Computed values

La6Mg5Ag (Cmmm, #65) was studied in DFT (r2SCAN), where its interband ε2 (3 eV) equals 9.0 and its interband ε2 (5 eV) equals 4.3.
ScZrGaAl (P2/m, #10) was studied in DFT (r2SCAN), where its nearest neighbours (Sc–Ga) equals 2.97 Å and its nearest neighbours (Zr–Al) equals 2.97 Å.
Within r²SCAN+rVV10, the (001) surface of AgHg2GaSe4 (I-42m, #121) (terminated by half a layer of Hg, with 2 Se beneath) is found to have a surface energy of 0.25 J/m².
Gd3SiI3 (I4132, #214) was studied in r²SCAN+rVV10, where its states at the Fermi level per eV per atom of its element (Gd 5d) equals 0.66, its states at the Fermi level per eV per atom of its element (Gd 4f) equals 0.055, its states at the Fermi level per eV per atom of its element (Si 3p) equals 0.061 and its states at the Fermi level per eV per atom of its element (I 5p) equals 0.035.
Within r²SCAN+DMFT at 600 K, paramagnetic, KTiO2 (R-3m, #166) (double counting: following, bands: r2scan, kelvin: 600) is found to have a paramagnet's gap by DMFT of 0.0 eV, a paramagnet's largest lasting local moment along one axis by DMFT of 0.63 μB and a largest instantaneous local moment along one axis by DMFT of 1.32 μB.
Mo3Te4Se2 (P3m1, #156) was studied in r²SCAN+rVV10, where its mean Bader charge (Mo) equals 0.80 e, its mean Bader charge (Te) equals -0.32 e and its mean Bader charge (Se) equals -0.57 e.
HfPd12Cu6 (R-3, #148) was studied in DFT (r2SCAN), where its mean Bader basin volume (Hf) equals 11.8 Å³, its mean Bader basin volume (Pd) equals 15.7 Å³ and its mean Bader basin volume (Cu) equals 11.6 Å³.
Within r²SCAN+SOC, Zn(HSeO3)2 (P21/c, #14) is found to have a valence spin splitting of 0.00 meV, a valence spin splitting coefficient α of 0.00 eV Å, a conduction spin splitting of 0.00 meV and a conduction spin splitting coefficient α of 0.00 eV Å.
rock-salt VO (Fm-3m) was studied in PBE+D3 (remark: in its own antiferromagnetic order), where its net moment equals 0.00 μB per atom.
Within HSE06+SOC, positive charge carriers (holes) in barium nitridoborate (P212121, #19) (remark: The holes are so heavy that they may hop rather than move in bands, which the calculation assumes) is found to have a Seebeck coefficient at 300 K (doping 1e+18 per cm³) of 747 μV/K, a Seebeck coefficient at 300 K (doping 1e+19 per cm³) of 548 μV/K, a Seebeck coefficient at 300 K (doping 1e+20 per cm³) of 351 μV/K and a Seebeck coefficient at 300 K (doping 1e+21 per cm³) of 156 μV/K.
Within strained cells' levels (r²SCAN, without spin-orbit coupling), Sr4TiN4 (P-1) is found to have a holes' deformation potential of 2.6 eV.
Within hybrid DFT (HSE06), SmCuTeS (Pbca, #61) (remark: 4f levels left out) is found to have a calculated band gap of 0.70 eV.